First-principles data

MgCu2-type Pt2Ba by r2SCAN+rVV10 → volume of the unit cell 501.4 Å³, number of formula units Z 8
SnCdNd (Pnma) by r2SCAN → volume of the conventional unit cell (Z = 4) 319.7 Å³
AlGa2ScN4 (P-42m) by SevenNet-l3i5+D3(BJ) (machine-learned potential) → volume of the unit cell (8 atoms) 95.45 Å³
ZnRu2Ge (P4/mmm) by r2SCAN → cell volume 54.04 Å³, number of atoms in the cell 4
Sc2Ba3O5F2 (I4/mmm) by r2SCAN → volume of the conventional unit cell (Z = 2) 382.1 Å³
ordered AlP0.5As0.5 (R3m) by PET-OMat-S+D3(BJ) (machine-learned potential) → unit cell volume (hexagonal axes) 515.2 Å³, number of atoms in the cell 24
Na6AuF12 (P-1) by r2SCAN → unit cell volume (19 atoms) 258.4 Å³
Nb2TiSi2C5 (P3m1) by MS-PBEl → unit cell volume (10 atoms) 124.8 Å³
Ni6Fe5Si (C2/m) by MACE-MPA-0 (machine-learned potential) → volume of the conventional unit cell (24 atoms) 270.9 Å³, volume per atom 11.29 Å³
AgYSi (P6_3mc) by PET-OMAD-S (machine-learned potential) → cell volume V (Z = 2) 118.4 Å³, volume per atom 19.74 Å³
ZnPt9Ni2 (P4/mmm) by r2SCAN → conventional cell volume (Z = 1) 173.2 Å³
GaAlN2 (P3m1) by PET-OMat-S+D3(BJ) (machine-learned potential) → cell volume V 43.82 Å³, number of atoms in the cell 4, volume per atom 10.96 Å³
Nb6CN5 (P-3m1) by r2SCAN → volume of the unit cell 130.1 Å³, number of atoms in the cell 12
CaSr3Ba12 (P4/mmm) by r2SCAN → unit cell volume 1022 Å³, number of formula units Z 1
Zr4Ti3SnO16 (Pmm2) by MACE-MPA-0 (machine-learned potential) → volume of the unit cell 295.2 Å³, number of atoms in the cell 24
Sr3Ca3As4Bi2 (P-62m) by MS-B86bl → unit cell volume (12 atoms) 390.7 Å³
Zn2Ir2B (Immm) by r2SCAN → unit cell volume (10 atoms) 133.6 Å³, volume per atom 13.36 Å³
Ni2MnSi (Fm-3m) by PET-OMat-S (machine-learned potential) → unit cell volume 183.4 Å³, number of atoms in the cell 16, volume per atom 11.46 Å³
Zn3La (R-3m) by r2SCAN → unit cell volume (hexagonal axes) 699.1 Å³, number of formula units Z 9, volume per atom 19.42 Å³
CuIrZr4 (P4/mmm) by MACE-MPA-0 (machine-learned potential) → volume of the unit cell (Z = 1) 117.0 Å³
InZrHf (P6_3/mmc) by r2SCAN → unit-cell volume (6 atoms) 131.7 Å³, volume per atom 21.95 Å³
SnSi7C3Ge5 (R3m) by PET-OMat-S (machine-learned potential) → unit cell volume (hexagonal axes) 867.2 Å³, number of formula units Z 3
bismuth vanadate (BiVO4) (R3) by PBE → unit cell volume (hexagonal axes, 54 atoms) 2217 Å³, volume per atom 41.05 Å³
VCr3MgS8 (R3m) by HSE06 → unit-cell volume (hexagonal axes, Z = 3) 733.6 Å³, volume per atom 18.81 Å³